BaSrTi2O6 in Amm2
functional: PBE
unit cell volume (20 atoms): 258.7 Å³

LaSc6InN8 in C2/m
functional: PBEsol
unit cell volume (32 atoms): 393.9 Å³

AgPdCa in Imma
functional: r2SCAN
unit cell volume: 241.7 Å³
number of formula units Z: 4

HfZr2Fe3 in P4/mmm
functional: r2SCAN
unit cell volume (6 atoms): 95.28 Å³